First-principles data

| formula | space group | functional | result |
|---|---|---|---|
| SnBa | No. 63 | r2SCAN | cell volume (Z = 4) 319.2 Å³ |
| GaNbTi2 | No. 63 | r2SCAN | cell volume (Z = 4) 261.9 Å³ |
| α′H-Ca2SiO4 | No. 62 | r2SCAN | cell volume 363.7 Å³; number of formula units Z 4 |
| V3Nb3S8 | No. 6 | PBEsol | cell volume 244.1 Å³; number of atoms in the cell 14 |
| K2Te3 | No. 62 | PBE | cell volume 789.3 Å³; number of formula units Z 4 |
| Sc4Si3 | No. 62 | r2SCAN | cell volume (28 atoms) 534.8 Å³; volume per atom 19.10 Å³ |
| TlBiSeTe | No. 187 | B3LYP | cell volume 282.5 Å³; number of atoms in the cell 8; volume per atom 35.31 Å³ |
| LaF3 | No. 194 | optB86b-vdW | cell volume (8 atoms) 109.7 Å³; volume per atom 13.71 Å³ |
| Li3SbSe3 | P63 | PBE | cell volume 394.0 Å³; number of formula units Z 2 |
| Au | - | PBE | cell volume 71.75 Å³; number of atoms in the cell 4 |
| AuAgCl4 | No. 12 | rev-vdW-DF2 | cell volume (Z = 2) 310.2 Å³; volume per atom 25.85 Å³ |
| Ag | No. 166 | PBEsol | cell volume (hexagonal axes, 9 atoms) 149.8 Å³ |
| Sr2Ag2Al | Immm | HSE06 | cell volume 278.8 Å³; number of atoms in the cell 10; volume per atom 27.88 Å³ |
| In2NaSbTe2 | No. 119 | r2SCAN | cell volume (12 atoms) 450.2 Å³ |
| Ga4NP2As | P-4m2 | PET-OMat-S (machine-learned potential) | cell volume (Z = 1) 151.2 Å³; volume per atom 18.90 Å³ |
| zinc blende GaN | - | CHGNet 0.3.0 (machine-learned potential) | cell volume (8 atoms) 93.32 Å³ |